{"formula": "Ba₃NaSbO₆", "sg": "R-3c", "xc": "r²SCAN", "m_e* [m₀]": 0.46}
{"formula": "Zn₂Mg₃S₃Se₂", "sg": "Cm", "xc": "vdW-DF2", "m_e* [m₀]": 0.19}
{"formula": "C₁₂H₁₆Cl₂MnN₂O₃", "sg": "P-1", "xc": "r2SCAN+rVV10", "m_e* [m₀]": 11.00}
{"formula": "NdRbTe₂", "sg": "R-3m", "xc": "r2SCAN+rVV10", "m_e* [m₀]": 0.49}